Compound; Space group; System; Method; Remark; Unoccupied surface-state position below the conduction band edge [eV]; Azimuthally averaged tensile surface stress [N/m]
monoclinic Sn₂Be₂As₃P (100); C2; terminated by half a plane of As, with BeSn beneath; DFT (r2SCAN); -; 0.54; 1.0
rhombohedral CaZnC₂O₆ (0001); R-3; terminated by half a plane of Zn, with CO₃ beneath; DFT (r2SCAN); -; 0.14; -0.5
monoclinic Ca₃Si₈P₁₄ (100); P2₁/c; P-terminated, with P, P and 2 Si beneath; DFT (r2SCAN); -; 0.14; 1.8
tetragonal InBa₂O₃F (100); P4/nmm; InBa2O3F-terminated, with InBa2O3F beneath; DFT (r2SCAN); -; 1.09; 0.8
tetragonal TiCu₂Rb₂S₄ (100); P4₂/mcm; terminated by half a plane of Cu, with Rb beneath; DFT (r2SCAN); -; 0.51; 0.1
MgMnSi2O6; C2/c; (010) surface, ending in MgO2 over MnO2; r²SCAN+U; -; 0.22; 1.0
triclinic BaP₈ (100); P-1; P-terminated, with P beneath; DFT (r2SCAN); -; 0.33; 0.4
α-P3N5; C2/c; (110) surface, ending in half a plane of P2N4 over P; DFT (r2SCAN); -; 1.57; 1.6
monoclinic PdBi₂Li₈O₁₀ (010); C2/m; PdBi2Li8O10-terminated, with PdBi2Li8O10 beneath; DFT (r2SCAN); -; 0.19; 0.9
triclinic Ho₂ZnS₂O₁₄Te₂ (001); P-1; Ho-terminated, with O beneath; DFT (r2SCAN); 4f levels left out; 0.20; 0.8